Simulation summary

Calculations on GaFe$_{5}$Sc$_{2}$B$_{2}$ (P4/mbm, No. 127) with r²SCAN yield an energy above the ground-state hull of 178 meV atom⁻¹, an E$_{coh}$ per atom of 4.89 eV atom⁻¹, a N(E$_{F}$) of 0.45 per eV per atom, a bare Sommerfeld coefficient of 10.5 mJ/(mol K²) and a D$_{calc}$ of 6.44 g/cc. Calculations on Ga$_{3}$LaO$_{6}$ (C2/c, No. 15) with PET-MAD, harmonic, on a structure that the potential relaxed and DFT didn't yield a first phononic band gap edge ratio from a machine-learned interatomic potential (upper/lower, 1 when there is no gap) of 1.13, a ZPE (MLIP) of 65.3 meV atom⁻¹ and a vibrational entropy at 298 K from a machine-learning potential of 200 J/(mol K). Calculations on FeYGe$_{3}$ (Cmmm, No. 65) with r²SCAN yield an energy above the ground-state hull of 62 meV atom⁻¹, an E$_{coh}$ per atom of 4.47 eV atom⁻¹, a N(E$_{F}$) of 0.29 per eV per atom, a bare Sommerfeld coefficient of 3.40 mJ/(mol K²) and a D$_{calc}$ of 6.48 g/cc. With r²SCAN, we obtain for Ir$_{3}$NiSi$_{2}$ (P$\bar{4}$m2, No. 115) an energy above the ground-state hull of 34 meV atom⁻¹, an E$_{coh}$ per atom of 6.43 eV atom⁻¹, a N(E$_{F}$) of 0.54 per eV per atom, a bare Sommerfeld coefficient of 7.56 mJ/(mol K²), a D$_{calc}$ of 13.5 g/cc and an energy of formation including the spin-orbit interaction of -0.520 eV atom⁻¹. With harmonic phonons (r²SCAN, with PBEsol+U's Born charges), we obtain for Y6FeSi2S14 (P3) a ratio of the frequencies just above and just below the lowest phonon gap in r2SCAN (1 for a gapless spectrum) of 1.19, a zero-point energy (r2SCAN) of 42.2 meV atom⁻¹, a lattice vibrational entropy (r2SCAN, T = 298 K) of 642 J/(mol K) and a C$_{V}$(298 K) from r2SCAN harmonic phonons of 511 J/(mol K). With r²SCAN+U, we obtain for Ti$_{5}$La$_{5}$O$_{17}$ (Pnnm, No. 58) an energy above the ground-state hull of 9 meV atom⁻¹, a N(E$_{F}$) of 0.07 per eV per atom, a bare Sommerfeld coefficient of 4.3 mJ/(mol K²) and a D$_{calc}$ of 5.86 g/cc. Calculations on ZnAl4S7 (Pmn21) with r²SCAN+rVV10 yield a C$_{V}$ at 50 K of 59 J/(mol K), a C$_{V}$ at 100 K of 127 J/(mol K), a C$_{V}$ at 200 K of 214 J/(mol K), a C$_{V}$ at 298 K of 252 J/(mol K), a C$_{V}$ at 600 K of 286 J/(mol K) and a C$_{V}$ at 1000 K of 294 J/(mol K). With r²SCAN, we obtain for GaMnY$_{3}$S$_{7}$ (P6$_{3}$, No. 173) a vibrational entropy S$_{vib}$ at T = 50 K of 30 J/(mol K), a vibrational entropy S$_{vib}$ at T = 100 K of 107 J/(mol K), a vibrational entropy S$_{vib}$ at T = 200 K of 252 J/(mol K), a vibrational entropy S$_{vib}$ at T = 298 K of 356 J/(mol K), a vibrational entropy S$_{vib}$ at T = 600 K of 556 J/(mol K) and a vibrational entropy S$_{vib}$ at T = 1000 K of 706 J/(mol K).